Calculated properties

| Formula | Symmetry | Functional | Energy above the hull (EAH) [meV/atom] | E_coh per atom [eV per atom] | DOS(E_F) [per eV per atom] | Sommerfeld parameter γ from the bare DOS at E_F [mJ/(mol K²)] | Theoretical density [g/cm³] |
|---|---|---|---|---|---|---|---|
| monoclinic Ca5YS6 | C2/m | DFT-r2SCAN | 13 | 5.10 | 0.20 | 5.6 | 2.95 |